DFT results

Calculations on Rb₅O₂Br (space group Cmcm) with r2SCAN+rVV10 yield a cell volume per atom of 31 Å³/atom. Calculations on Nb₅SnGe₂ (space group I4/mcm) with DFT-r2SCAN yield a cell volume per atom of 18 Å³/atom. With r2SCAN+U, we obtain for SrAcFeReO6 (space group P4/mmm) a cell volume per atom of 13 Å³/atom. With DFT-r2SCAN, we obtain for ZrAuZn₂ (space group F-43m) a cell volume per atom of 17 Å³/atom. Calculations on MoPdTe4 (space group P21/c) with DFT-HSE06 yield a cell volume per atom of 24 Å³/atom. With DFT-PBEsol, we obtain for In₂ZrF₆ (space group C2/m) (remark: doubtful: it relaxed to a cell whose proportions differ from the given one's by over 8%) a cell volume per atom of 19 Å³/atom. Calculations on Ca₂MgCu₄Ge₃ (space group P-4m2) with DFT-r2SCAN yield a cell volume per atom of 18 Å³/atom. Calculations on Rb₂CeY₂S₆ (space group C2/m) with r2SCAN+rVV10 yield a cell volume per atom of 30 Å³/atom.